DFT results

At the r2SCAN with HSE06 band edges level, NbRh deposited on AlGaN$_{2}$(0001) (remark: this method failed its lab check) shows a Φ$_{Bn}$ of 1.30 eV and a Φ$_{Bp}$ of 2.88 eV.
At the HSE level, tetragonal Au$_{2}$Ba [#141] shows a theoretical band gap of 0.0 eV.
At the r²SCAN level, tetragonal Nb$_{2}$CeCaO$_{8}$ [#82] shows a volume of 13 Å3/atom.
At the r²SCAN level, Rb2KAgF6 [I4/m] shows a magnetization M of 0.0 μ_B/atom.
At the r2SCAN+rVV10 with HSE06 band edges level, a Sn atom occupying an In lattice site in rhombohedral In$_{4}$HgP$_{4}$S [#160] (at (0, 0, 0.4) on Wyckoff site 3a, growth optimized to form this defect) shows a defect formation energy ΔH$_{D}$,q (q = +1, E$_{F}$ = E$_{V}$) of -0.45 eV and a defect formation energy ΔH$_{D}$,q (q = 0, E$_{F}$ = E$_{V}$) of 0.71 eV.
At the r²SCAN level, monoclinic Ga$_{4}$Fe$_{3}$ [#12] (T = 300 K) shows a phonon frequency at which cumulative κ$_{lat}$ reaches 50% of the total of 45 1/cm and a phonon frequency at which cumulative κ$_{lat}$ reaches 90% of the total of 163 1/cm.
At the r²SCAN level, monoclinic BiBaO$_{3}$ [#12] shows a theoretical minimum direct band gap of 1.27 eV and a theoretical band gap with SOC of 0.22 eV.
At the r2SCAN and HSE06 level, tetragonal HgCoS$_{4}$C$_{4}$N$_{4}$ [#82] shows a maximum polar-mode LO frequency ω$_{LO}$ of 2193 1/cm.